Task: estimate the HSE06 hybrid DFT result for SrSn2F11 (Cmmm).
Answer: computed least direct gap 4.48 eV and computed band gap with spin-orbit coupling 4.48 eV

Q: What does r2SCAN meta-GGA give for Nb2VC2 (C2/c)?
A: The net magnetic moment is 0.00 μB/atom.